Calculated properties

TaZr4W5 (P4/mmm) by DFT-r2SCAN => conventional cell volume (Z = 1) 183.3 Å³, volume per atom 18.33 Å³
Zn4RhY (F-43m) by CAM-B3LYP => conventional cell volume (Z = 4) 373.5 Å³
Zr2S3 (C2/m) by DFT-r2SCAN => conventional cell volume (Z = 4) 410.4 Å³, volume per atom 20.52 Å³
Cu3SbTe4 (I-42m) by DFT-r2SCAN => conventional cell volume (Z = 2) 445.8 Å³
La2AgCu (Pmc21) by DFT-r2SCAN => conventional cell volume (8 atoms) 213.7 Å³
brookite TiO2 (Pbca) by DFT-r2SCAN => conventional cell volume 257.3 Å³, number of formula units Z 8
BiSbTe2S (R3m) by r²SCAN+rVV10 => conventional cell volume (hexagonal axes) 464.1 Å³, number of atoms in the cell 15, volume per atom 30.94 Å³
NaCu4As2 (R-3m) by r²SCAN+rVV10 => conventional cell volume (hexagonal axes) 333.5 Å³, number of formula units Z 3, volume per atom 15.88 Å³
NiAlTaO4(O2) (P21) by r²SCAN+U => conventional cell volume (Z = 4) 355.0 Å³
SnPd5Mg6 (Immm) by DFT-r2SCAN => conventional cell volume 401.1 Å³, number of atoms in the cell 24
Sr3BaO4 (Cmmm) by PBEsol+D3(BJ) => conventional cell volume 278.0 Å³, number of formula units Z 2
Sr5Si2Bi (I4/mcm) by r²SCAN+rVV10 => conventional cell volume 1072 Å³, number of atoms in the cell 32